compound & space group & theory & remark & result \\
\hline
Na4TiSe4 & P-421c & HSEsol & - & magnetic moment 0.00 μB/formula unit \\
Zn8Ga15WO32 & R-3m & PBEsol & the magnetic order is undecided & magnetic moment 2.72 μB/formula unit \\
Rb3SbTe4 & I-43m & r²SCAN+rVV10 & - & net magnetic moment 0.00 μB per formula unit \\
rhombohedral CdNiC$_2$O$_6$ & R-3 & sX-LDA & another spin order may be lower & magnetic moment 2.0 μB/formula unit \\
cubic PrCrS$_3$ & Pm-3m & PBEsol & - & magnetic moment 0.00 μB/formula unit \\
Mn4Co8AlSi3 & Pm-3m & r2SCAN & - & net moment per formula unit 19.00 μB \\
tetragonal MnCoNi$_6$ & P4/mmm & WC & - & total magnetic moment per formula unit 9.12 μB \\
Rb2MnI6 & Fm-3m & PBEsol+SOC & other calculations of this phase find no net moment & magnetic moment 3.17 μB/formula unit \\
hexagonal La$_2$Ni$_2$Te & P-6m2 & r2SCAN & - & magnetic moment per formula unit 0.00 μB \\
SrY2O4 & Fd-3m & r²SCAN+U & - & total magnetic moment 0.00 μB per formula unit \\
tetragonal Li$_2$CaYPd$_2$PbBi & P-4m2 & r²SCAN+rVV10 & - & net moment 0.00 μB per formula unit \\
monoclinic CsCoO$_2$ & C2/c & r²SCAN+U & - & magnetic moment per formula unit 0.00 μB \\
CrMnZnAl9 & P-6m2 & PBE & another spin order may be lower & total spin moment 2.79 μB per formula unit \\
hexagonal Pd$_3$Ga & P6$_3$/mmc & PBE & - & net magnetic moment 0.00 μB per formula unit \\
rhombohedral Cd$_{12}$Zn$_3$InNTe$_{15}$ & R3m & HSEsol & - & net magnetic moment per formula unit 0.00 μB \\
monoclinic MoGaO$_3$ & C2/c & r²SCAN+rVV10 & not the ground state & net moment per formula unit 3.0 μB \\
α-dicobalt silicide & - & PBE & - & magnetic moment per formula unit 0.59 μB \\
orthorhombic LiAuS & Cmcm & HSE06+D3 & - & total magnetic moment 0.00 μB/formula unit \\
FePtAu4 & C2/m & r2SCAN & another spin order may be lower & total spin moment 3.40 μB per formula unit \\
monoclinic NaLiV$_2$O$_6$ & C2 & r2SCAN & - & magnetic moment 0.00 μB per formula unit \\
trigonal KPuSnF$_6$ & P3 & r2SCAN & - & magnetic moment 0.00 μB/formula unit \\
La2FeAlO6 & R-3 & r²SCAN+rVV10 & other calculations of this phase find no net moment & total spin moment 2.49 μB/formula unit \\
NaMgCl3 & R-3 & r²SCAN+rVV10 & - & magnetic moment per formula unit 0.00 μB \\
RbV5Se8 & C2/m & r²SCAN+rVV10 & the magnetic order is undecided & magnetic moment 2.00 μB/formula unit \\
monoclinic Mg$_{18}$Ni$_8$ZnGaSb$_8$Te$_{12}$ & Pm & r2SCAN & - & total spin moment per formula unit 0.00 μB \\
tetragonal MnNi$_3$ & I4/mmm & HSE06 & - & net magnetic moment 5.96 μB/formula unit \\
Sc2Se2S & Fddd & r²SCAN+rVV10 & - & magnetic moment 0.00 μB/formula unit \\
hexagonal TiNi$_2$Si$_2$Bi & P6$_3$/mmc & r2SCAN & - & magnetic moment per formula unit 0.00 μB \\
orthorhombic Rb$_3$Fe$_2$S$_4$ & Pnma & r²SCAN+rVV10 & - & net moment 0.00 μB/formula unit \\
tetragonal zinc germanium nitride & I-42d & HSE06 & - & total spin moment 0.00 μB per formula unit \\
orthorhombic LiGdCu$_2$F$_8$ & I222 & r2SCAN & - & magnetic moment 5.00 μB per formula unit \\
tetragonal Fe$_2$Co$_5$Ni & I4/mmm & PBEsol & - & magnetic moment 13.47 μB/formula unit \\